First-principles data

r2SCAN+rVV10 gives MgY2Te4 [No. 227] a unit-cell volume of 1949 Å³ and a number of atoms in the cell of 56.
r2SCAN meta-GGA predicts that ordered Zr0.5Ti0.5Mn2 [No. 12] has a unit cell volume of 370.6 Å³, a number of atoms in the cell of 24 and a volume per atom of 15.44 Å³.
rev-vdW-DF2 gives Al2Ga3N3Sb2 [R3m] a unit-cell volume (hexagonal axes, Z = 3) of 517.7 Å³.
PBE+D3(BJ) predicts that AgAu [P4/mmm] has a unit cell volume (Z = 1) of 33.96 Å³.
DFT (PBEsol) predicts that Fe3Ge [Fm-3m] has a cell volume V (Z = 4) of 181.0 Å³.
DFT-LDA gives GaMgAsO [No. 29] a unit cell volume of 260.6 Å³ and a number of formula units Z of 4.
r2SCAN meta-GGA predicts that AlV5Ti2 [No. 123] has a volume of the conventional unit cell of 122.1 Å³ and a number of formula units Z of 1.
HSE06 hybrid DFT predicts that Hg2ZnMgTe4 [No. 121] has a volume of the unit cell of 532.1 Å³ and a number of formula units Z of 2.